| crystal | symmetry | functional | width of the clear window above the lowest plasmon [eV] | width of the hyperbolic range of photon energy [eV] | chroma C* | lightness L* | redness a* | yellowness b* |
|---|---|---|---|---|---|---|---|---|
| Ca3YO4 | C2/m | DFT (r2SCAN) | 3.34 | 0.00 | 93 | 60 | 33 | 87 |
| Nd2BiTe4 | Imma | r2SCAN+rVV10 | 0.00 | 0.33 | 3 | 65 | -3 | 2 |